Task: estimate the r2SCAN result for Mg<sub>2</sub>NiO<sub>3</sub> (Immm).
Answer: total magnetic moment per formula unit 0.00 μB

Q: What does r2SCAN give for CsRbCa<sub>2</sub>H<sub>6</sub> (Fm-3m)?
A: The total magnetic moment per formula unit is 0.00 μB.

Task: estimate the r2SCAN result for KCuSn4Te5 (I-4).
Answer: total magnetic moment per formula unit 0.00 μB

Task: estimate the r2SCAN result for LiMnIrO<sub>6</sub> (P312) (remark: doubtful: a reported test of magnetic order or of stability may not show what is said of it; another spin order may be lower).
Answer: total magnetic moment per formula unit 1.00 μB

Task: estimate the r2SCAN result for Cs<sub>2</sub>Ti<sub>2</sub>O<sub>5</sub> (P-43m).
Answer: total magnetic moment per formula unit 0.00 μB

Q: What does HISS give for TiGe (P-6m2) (remark: another spin order may be lower)?
A: The total magnetic moment per formula unit is 1.22 μB.

Task: estimate the r2SCAN result for Ca<sub>2</sub>CuH<sub>6</sub> (I4/mmm).
Answer: total magnetic moment per formula unit 0.00 μB

Q: What does r2SCAN give for Ca<sub>2</sub>Mn<sub>3</sub>Sb<sub>2</sub>O<sub>12</sub> (R-3) (remark: the magnetic order is undecided)?
A: The total magnetic moment per formula unit is 0.00 μB.

Q: What does r2SCAN give for FeGeSi (Cmce)?
A: The total magnetic moment per formula unit is 0.00 μB.

Task: estimate the PBE+U result for Mn2Ru2O7 (Fd-3m) (remark: another spin order may be lower).
Answer: total magnetic moment per formula unit 7.40 μB

Task: estimate the r2SCAN result for Ti4Fe5Sb4 (P-43m).
Answer: total magnetic moment per formula unit 5.2 μB

Task: estimate the r2SCAN result for CoPd (Cmcm).
Answer: total magnetic moment per formula unit 2.39 μB

Task: estimate the r2SCAN+rVV10 result for BeP<sub>2</sub>O<sub>6</sub> (C2).
Answer: total magnetic moment per formula unit 0.00 μB

Task: estimate the optB86b-vdW result for RbSbSe<sub>3</sub> (C2/m).
Answer: total magnetic moment per formula unit 0.00 μB

Q: What does v2-sregTM give for FePt<sub>5</sub> (P-62m)?
A: The total magnetic moment per formula unit is 5.17 μB.

Q: What does r2SCAN give for InGa5N4 (Cmc21)?
A: The total magnetic moment per formula unit is 0.00 μB.

Q: What does LDA give for Fe<sub>2</sub>CoNi (Imm2) (remark: another spin order may be lower)?
A: The total magnetic moment per formula unit is 6.63 μB.

Q: What does HISS give for MnPd2PtO6 (Cmmm) (remark: another spin order may be lower)?
A: The total magnetic moment per formula unit is 5.0 μB.

Q: What does r2SCAN give for Ta<sub>3</sub>Mn<sub>8</sub>Al<sub>5</sub> (P4/mmm)?
A: The total magnetic moment per formula unit is 21.02 μB.

Q: What does revTPSS give for PdGe<sub>64</sub> (R-3m)?
A: The total magnetic moment per formula unit is 0.00 μB.

Task: estimate the r2SCAN+rVV10 result for Pb<sub>15</sub>GdPS<sub>15</sub> (I4mm) (remark: the magnetic order is undecided).
Answer: total magnetic moment per formula unit 7.00 μB

Q: What does r2SCAN give for Nb2WVO8 (Cmm2) (remark: not the ground state)?
A: The total magnetic moment per formula unit is 2.82 μB.

Task: estimate the r2SCAN+U result for LaGd<sub>3</sub>Cr<sub>4</sub>O<sub>12</sub> (Pm).
Answer: total magnetic moment per formula unit 7.0 μB

Task: estimate the r2SCAN+rVV10 result for BeGa2Se4 (I-42m).
Answer: total magnetic moment per formula unit 0.00 μB